Calculated properties

According to DFT-r2SCAN, Ru<sub>2</sub>Cu<sub>4</sub>Si (#36) has a calculated bandgap energy of 0.00 eV.

According to DFT-HSE06, EuBiO<sub>2</sub>I (#11) has a calculated bandgap energy of 1.68 eV.

According to DFT-r2SCAN, BaCuPaS<sub>4</sub> (#11) has a calculated bandgap energy of 0.82 eV.

At the DFT (LDA) level, Ge2Si (I41/amd) (-1% biaxial strain in the (110) plane) shows a calculated bandgap energy of 0.27 eV.

At the DFT-HSE06 level, SrV<sub>2</sub>(P<sub>2</sub>O<sub>7</sub>)<sub>2</sub> (#2) shows a calculated bandgap energy of 3.24 eV.

According to DFT-HSE06, SrPb2UO8 (Cmmm) has a calculated bandgap energy of 2.19 eV.

At the HISS level, the (001) surface plane of Ta<sub>2</sub>Pt<sub>4</sub>Ni<sub>3</sub> (#12) (7.5 Å thick film) shows a calculated bandgap energy of 0.00 eV.

At the r2SCAN+rVV10 level, orthorhombic AuLa₄Te₃ (Cmmm) shows a calculated bandgap energy of 0.00 eV.

According to DFT-HSE06, LiZnPO4 (I-4) (-0.5% uniaxial strain along [100]) has a calculated bandgap energy of 6.24 eV.

According to DSH, Ga<sub>5</sub>Al<sub>3</sub>As<sub>8</sub> (#156) has a calculated bandgap energy of 1.90 eV.

According to DFT-r2SCAN, orthorhombic Tm₂PbS₄ (Pnma) (remark: 4f levels left out) has a calculated bandgap energy of 2.68 eV.

Experimentally, ZnFe2O4 (Fd-3m) has an optical gap of 1.9 eV. According to r2SCAN+U, spinel zinc ferrite (#227) has a calculated bandgap energy of 1.89 eV.

According to DD-r2SCANH, Ba4Tm6O13 (Iba2) (remark: 4f levels left out) has a calculated bandgap energy of 5.13 eV.

At the DFT-r2SCAN level, BaTiBi3 (P63/mmc) shows a calculated bandgap energy of 0.00 eV.

At the DFT-HSE06 level, SrCd<sub>3</sub>Br<sub>8</sub> (#166) shows a calculated bandgap energy of 3.96 eV.

At the DFT-HSE06 level, SrTaH<sub>7</sub> (#11) (at p = 9 GPa) shows a calculated bandgap energy of 1.96 eV.

According to DFT-PBEsol, AlAu3O6 (C2/m) (+1% uniaxial strain along [010], other dimensions held) has a calculated bandgap energy of 0.86 eV.

According to DFT-HSE06, Ba<sub>5</sub>V<sub>5</sub>O<sub>14</sub> (#5) has a calculated bandgap energy of 1.96 eV.

According to DD-r2SCANH, MoSTe (#8) ([010] axis strained uniaxially by +3%) has a calculated bandgap energy of 1.04 eV.

According to DFT-r2SCAN, Zr<sub>2</sub>TiGa<sub>2</sub> (#127) has a calculated bandgap energy of 0.00 eV.

According to DFT-HSE06, C<sub>18</sub>H<sub>22</sub>N<sub>4</sub>O<sub>4</sub> (#2) has a calculated bandgap energy of 3.20 eV.

At the DFT-HSE06 level, K<sub>2</sub>Ge<sub>2</sub>Se<sub>5</sub> (#11) shows a calculated bandgap energy of 2.93 eV.

At the DFT-HSE06 level, GaTeI (#58) shows a calculated bandgap energy of 2.37 eV.

At the evGW0 level, In<sub>2</sub>Te<sub>2</sub>Se (#9) shows a calculated bandgap energy of 2.01 eV.